At the revPBE level, cubic Laves phase HfZn2 shows a unit-cell volume (Z = 8) of 405.8 Å³.
According to r²SCAN+U, hexagonal KNiCl3 in #194 has a unit-cell volume (10 atoms) of 240.7 Å³.